DFT results

Pd₁₅InBi₄ (P4/mmm) by r2SCAN -> CIELAB lightness L* 85, CIE a* 0.00, b* 2, chroma C* 2
YRuSi (Pnma) by r2SCAN -> CIELAB lightness L* 74, CIE a* 3, b* 1, chroma C* 3
Sc₂Ir₃PtSi₄ (P4̄m2) by r2SCAN -> CIELAB lightness L* 74, CIE a* 5, b* 5, chroma C* 7
La₈AgSn₂ (C2/m) by r2SCAN -> CIELAB lightness L* 80, CIE a* 0.00, b* 3, chroma C* 3
HfNbN2 (Pbcm) by r2SCAN -> CIELAB lightness L* 67, CIE a* -1, b* -2, chroma C* 2
LaIn₂Bi₃ (Cmmm) by r2SCAN+rVV10 -> CIELAB lightness L* 85, CIE a* 1, b* 1, chroma C* 2
V2Mo3Cr (Cmmm) by r2SCAN -> CIELAB lightness L* 82, CIE a* 0.00, b* 3, chroma C* 3
BaSc2Sb2 (I4/mmm) by r2SCAN+rVV10 -> CIELAB lightness L* 68, CIE a* -3, b* 7, chroma C* 7
Ca₂ScAu₄Ga₃ (P4̄m2) by r2SCAN -> CIELAB lightness L* 82, CIE a* 0.00, b* 1, chroma C* 1
Ba2Mg4Sn3Ge (P-4m2) by r2SCAN -> CIELAB lightness L* 73, CIE a* -3, b* -8, chroma C* 9
Ca₂RhSn₈ (P4/mmm) by r2SCAN -> CIELAB lightness L* 88, CIE a* -1, b* 5, chroma C* 5
Ba₂InIrO₆ (Fm3̄m) by r2SCAN -> CIELAB lightness L* 52, CIE a* 4, b* 0.00, chroma C* 4
RhZnSn4 (I4/mcm) by r2SCAN -> CIELAB lightness L* 85, CIE a* -2, b* 2, chroma C* 3
HoTl (Pm-3m) by r2SCAN -> CIELAB lightness L* 84, CIE a* -1, b* -1, chroma C* 2
Y2TiRh5B2 (P4/mbm) by r2SCAN -> CIELAB lightness L* 74, CIE a* 1, b* -1, chroma C* 1
K₂Ag₂Te₃ (Cmcm) by r2SCAN+rVV10 -> CIELAB lightness L* 57, CIE a* -1, b* -1, chroma C* 1